Simulation summary

| crystal | symmetry | case | functional | remark | result |
|---|---|---|---|---|---|
| cubic hafnium pyrovanadate | Pa-3 | - | r2SCAN+D3(BJ)-ATM | - | mean electronic relative permittivity 3.772; long-wavelength refractive index (mean over directions) 1.942; birefringence (extraordinary less ordinary index) 0.000 |
| lithium niobite | R3m | - | BLYP | - | mean electronic relative permittivity 8.507; long-wavelength refractive index (mean over directions) 2.917 |
| Zn4InGaO7 | P6_3/mmc | (0001) biaxial strain, ε = +1.2% | PBEsol | doubtful | mean electronic relative permittivity 4.841; long-wavelength refractive index (mean over directions) 2.200 |
| calcium magnesium silicide | F-43m | - | PBEsol | doubtful | mean electronic relative permittivity 13.13; long-wavelength refractive index (mean over directions) 3.623 |
| Ca3MgPSbI2 | Pm | - | r²SCAN | doubtful | mean electronic relative permittivity 5.818; long-wavelength refractive index (mean over directions) 2.412 |
| K2Li2HfSe4 | C2/m | - | PBEsol | doubtful | mean electronic relative permittivity 6.253; long-wavelength refractive index (mean over directions) 2.501 |
| Al2AsSb | Pmm2 | - | PBEsol | doubtful | mean electronic relative permittivity 11.14; long-wavelength refractive index (mean over directions) 3.337 |
| K6O2Se | P-31m | - | PBEsol | doubtful | mean electronic relative permittivity 3.456; long-wavelength refractive index (mean over directions) 1.859 |